Q: What does r²SCAN shifted to the HSE06 gap give for RbBa2BiO5 [Immm]?
A: The refractive index at long wavelengths is 1.96, the electronic permittivity is 3.86, the refractive index at 589 nm is 2.03, the birefringence at long wavelengths is 0.067, the birefringence at 589 nm is 0.078 and the Abbe number is 17.

Task: estimate the r²SCAN+rVV10 shifted to the HSE06 gap result for Ba3(SH)4S [P-3m1].
Answer: refractive index at long wavelengths 1.86, electronic permittivity 3.47, refractive index at 589 nm 1.92, birefringence at long wavelengths 0.035, birefringence at 589 nm 0.050 and Abbe number 21

Task: estimate the r²SCAN shifted to the HSE06 gap result for Ca2AlTaO6 [C2/m].
Answer: refractive index at long wavelengths 1.97, electronic permittivity 3.88, refractive index at 589 nm 2.00, birefringence at long wavelengths 0.018, birefringence at 589 nm 0.019 and Abbe number 39

Task: estimate the r²SCAN+U shifted to the HSE06 gap result for corkite (PbFe3(PO4)(SO4)(OH)6).
Answer: refractive index at long wavelengths 1.86, electronic permittivity 3.47, refractive index at 589 nm 1.91, birefringence at long wavelengths 0.031, birefringence at 589 nm 0.033 and Abbe number 22
When PbFe3(PO4)(SO4)(OH)6 (R3m) is measured, the refractive index is 1.93 (corkite, at 589 nm, in the basal plane).